Calculated properties

Sr2SiO4 [Fddd, #70] by r2SCAN -> frequency of the highest phonon mode 969 cm-1, maximum longitudinal phonon frequency at the Gamma point 969 cm-1, average phonon frequency 377 cm-1, Debye temperature from the first moment of the phonon density of states 723 K, largest frequency gap in the phonon band structure 255 cm-1, zero-point energy 70.1 meV/atom